r2SCAN+rVV10 gives In5SnBi2 in Pbam a wavelength of the reflectance dip of 570 nm and a reflectance at the dip of 80 %. r²SCAN gives Ba3O9Ru2 in R-3c a magnitude of the Ru quadrupole coupling constant of 31.0 MHz and a highest Ru NQR frequency of 9.30 MHz. r2SCAN+U+rVV10 gives Mg3CoCl8 in R-3m an average phonon frequency of the Mg atoms of 248 cm^-1, an average phonon frequency of the Co atoms of 156 cm^-1 and an average phonon frequency of the Cl atoms of 187 cm^-1. r²SCAN gives CMn2Nb3 in P4132 a shear modulus of 97 GPa and an E-modulus of 245 GPa.